Simulation summary

HgₓCd₁₋ₓS (x = 0.3125)/HgₓZn₁₋ₓSe (x = 0.4375) heterojunction on a (001) InP substrate by HSE06 with spin–orbit coupling => conduction band offset ΔE_c (positive if lower in Hg₀.₃₁₂₅Cd₀.₆₈₇₅S) 0.031 eV, valence band offset ΔE_v (positive if lower in Hg₀.₄₃₇₅Zn₀.₅₆₂₅Se) -0.518 eV, computed band gap of Hg₀.₃₁₂₅Cd₀.₆₈₇₅S 1.474 eV, computed band gap of Hg₀.₄₃₇₅Zn₀.₅₆₂₅Se 0.986 eV
Ge/Si₁₋ₓGeₓ (x = 0.46875) heterojunction on a (001) Ge substrate by HSE06 with spin–orbit coupling => conduction band offset ΔE_c (positive if lower in Ge) -0.373 eV, valence band offset ΔE_v (positive if lower in Si₀.₅₃₁₂₅Ge₀.₄₆₈₇₅) 0.304 eV, computed band gap of Ge 0.716 eV, computed band gap of Si₀.₅₃₁₂₅Ge₀.₄₆₈₇₅ 0.646 eV
LaGaO3/SrTiO3 on SrTiO3(001) by a dielectric-dependent hybrid with spin–orbit coupling (remark: this method failed a lab check: barrier for electrons) => conduction band offset ΔE_c (positive if lower in LaGaO₃) -2.007 eV
AlₓGa₁₋ₓN (x = 0.0625)/AlₓGa₁₋ₓN (x = 0.875) heterojunction on a (0001) GaN substrate by HSE06 with spin–orbit coupling => conduction band offset ΔE_c (positive if lower in Al₀.₀₆₂₅Ga₀.₉₃₇₅N) 1.042 eV, computed band gap of Al₀.₀₆₂₅Ga₀.₉₃₇₅N 3.346 eV, computed band gap of Al₀.₈₇₅Ga₀.₁₂₅N 4.799 eV
In0.3125Ga0.6875As/In0.125Ga0.875As on In0.125Al0.875As(001) by HSE06 with spin–orbit coupling => conduction band offset ΔE_c (positive if lower in In₀.₃₁₂₅Ga₀.₆₈₇₅As) 0.127 eV, valence band offset ΔE_v (positive if lower in In₀.₁₂₅Ga₀.₈₇₅As) 0.0565 eV, computed band gap of In₀.₃₁₂₅Ga₀.₆₈₇₅As 0.839 eV, computed band gap of In₀.₁₂₅Ga₀.₈₇₅As 1.02 eV
InₓGa₁₋ₓAs (x = 0.8125)/Al₀.₆₂₅Ga₀.₃₇₅As₀.₂₅Sb₀.₇₅ heterojunction on a (001) InP substrate by HSE06 with spin–orbit coupling => conduction band offset ΔE_c (positive if lower in In₀.₈₁₂₅Ga₀.₁₈₇₅As) 1.09 eV, valence band offset ΔE_v (positive if lower in Al₀.₆₂₅Ga₀.₃₇₅As₀.₂₅Sb₀.₇₅) -0.309 eV, computed band gap of In₀.₈₁₂₅Ga₀.₁₈₇₅As 0.421 eV, computed band gap of Al₀.₆₂₅Ga₀.₃₇₅As₀.₂₅Sb₀.₇₅ 1.20 eV
In0.5625Al0.4375As0.4375P0.5625/In0.5Al0.5As on In0.5625Ga0.4375As(110) by HSE06 with spin–orbit coupling => conduction band offset ΔE_c (positive if lower in In₀.₅₆₂₅Al₀.₄₃₇₅As₀.₄₃₇₅P₀.₅₆₂₅) -0.0457 eV, valence band offset ΔE_v (positive if lower in In₀.₅Al₀.₅As) -0.117 eV, computed band gap of In₀.₅₆₂₅Al₀.₄₃₇₅As₀.₄₃₇₅P₀.₅₆₂₅ 1.56 eV, computed band gap of In₀.₅Al₀.₅As 1.39 eV
In₀.₀₆₂₅Ga₀.₉₃₇₅As₀.₆₂₅Sb₀.₃₇₅/AlAs heterojunction on a (001) GaAs substrate by HSE06 with spin–orbit coupling => conduction band offset ΔE_c (positive if lower in In₀.₀₆₂₅Ga₀.₉₃₇₅As₀.₆₂₅Sb₀.₃₇₅) 0.0201 eV, valence band offset ΔE_v (positive if lower in AlAs) 1.18 eV, computed band gap of In₀.₀₆₂₅Ga₀.₉₃₇₅As₀.₆₂₅Sb₀.₃₇₅ 0.772 eV, computed band gap of AlAs 1.97 eV
Ge₁₋ₓSnₓ (x = 0.0625)/Si₁₋ₓSnₓ (x = 0.125) heterojunction on a (001) Ge substrate by HSE06 with spin–orbit coupling => conduction band offset ΔE_c (positive if lower in Ge₀.₉₃₇₅Sn₀.₀₆₂₅) -0.444 eV, valence band offset ΔE_v (positive if lower in Si₀.₈₇₅Sn₀.₁₂₅) 0.532 eV, computed band gap of Ge₀.₉₃₇₅Sn₀.₀₆₂₅ 0.546 eV
Zn₀.₇₅Cd₀.₂₅S₀.₅Te₀.₅/Hg₀.₅Zn₀.₅S₀.₃₁₂₅Se₀.₆₈₇₅ heterojunction on a (110) InP substrate by HSE06 with spin–orbit coupling => conduction band offset ΔE_c (positive if lower in Zn₀.₇₅Cd₀.₂₅S₀.₅Te₀.₅) -1.06 eV, valence band offset ΔE_v (positive if lower in Hg₀.₅Zn₀.₅S₀.₃₁₂₅Se₀.₆₈₇₅) 0.180 eV, computed band gap of Zn₀.₇₅Cd₀.₂₅S₀.₅Te₀.₅ 1.81 eV, computed band gap of Hg₀.₅Zn₀.₅S₀.₃₁₂₅Se₀.₆₈₇₅ 0.935 eV
Zn₀.₈₇₅Mg₀.₁₂₅S₀.₃₁₂₅Te₀.₆₈₇₅/In₀.₃₇₅Ga₀.₆₂₅As₀.₈₇₅Sb₀.₁₂₅ heterojunction on a (110) InP substrate by HSE06 with spin–orbit coupling (remark: this method failed a lab check: barrier for electrons) => conduction band offset ΔE_c (positive if lower in Zn₀.₈₇₅Mg₀.₁₂₅S₀.₃₁₂₅Te₀.₆₈₇₅) -0.785 eV